## SnPtMgLi (F-43m)
revTPSS results
unit cell volume: 264.0 Å³
number of formula units Z: 4

## CuZnO2 (P3m1)
SevenNet-0 (machine-learned potential) results
volume of the unit cell: 96.17 Å³
number of atoms in the cell: 8

## GaCu3Ca2 (Cm)
BEEF-vdW results
volume of the conventional unit cell (Z = 2): 241.1 Å³

## Nb3W4Ta (Cmmm)
GGA-PBE results
volume of the unit cell (16 atoms): 273.3 Å³

## TiHfSi2 (Cmmm)
GGA-PBEsol results
cell volume (8 atoms): 124.8 Å³

## Cd2PbS3 (Cmmm)
SevenNet-l3i5 (machine-learned potential) results
unit cell volume (12 atoms): 310.5 Å³
volume per atom: 25.87 Å³

## BiSbTe3 (P3m1)
rev-vdW-DF2 results
unit cell volume: 505.3 Å³
number of formula units Z: 3

## PdPtIr2Si4 (Pm)
GGA-PBEsol results
unit cell volume (Z = 1): 115.7 Å³

## InCu4Y (F-43m)
r²SCAN results
cell volume V (Z = 4): 369.8 Å³

## NiCr2ZrO6 (R-3)
r²SCAN+U results
volume of the unit cell (hexagonal axes, 60 atoms): 634.8 Å³
volume per atom: 10.58 Å³

## Y3GeOS (P21/m)
r²SCAN results
unit cell volume: 270.5 Å³
number of atoms in the cell: 12

## InNbTi2 (Fm-3m)
r²SCAN results
cell volume: 289.0 Å³
number of atoms in the cell: 16

## LaOBr (Cmcm)
r²SCAN+D4 results
volume of the unit cell (Z = 4): 300.6 Å³
volume per atom: 25.05 Å³

## ScNbIn2 (P4/mmm)
r²SCAN results
unit cell volume: 82.44 Å³
number of atoms in the cell: 4

## TaCuSr2O6 (I4/m)
r²SCAN results
unit cell volume (20 atoms): 243.8 Å³

## Sr2La2CuMnO8 (Pmmm)
r²SCAN+U results
cell volume V (14 atoms): 185.2 Å³